{"formula": "monoclinic V3MgCu4KO13", "sg": "P21/m, No. 11", "xc": "r2SCAN+U", "calculated minimum direct energy gap [eV]": 1.88}
{"formula": "TlNiGaF6", "sg": "P312", "case": "neutral Li interstitial, 27-atom cell", "xc": "AM05", "net magnetic moment of the simulation cell (spin only) [μB]": 5, "largest single-site spin moment (m_max) [μB]": 1.440}